First-principles data

Crystal & Space group & System & Functional & Surface IE (semilocal DFT) [eV] & E$_{vac}$ − E$_{CBM}$ (semilocal DFT) [eV] \\
\hline
monoclinic lithium magnesium orthosilicate (010) surface & Pc, no. 7 & atoms: as cut, against: water & r2SCAN+rVV10 & 5.55 & -0.24 \\
monoclinic MgY$_{2}$GeO$_{6}$ (102) surface & P2$_{1}$/c, no. 14 & - & r²SCAN & 7.14 & 1.43 \\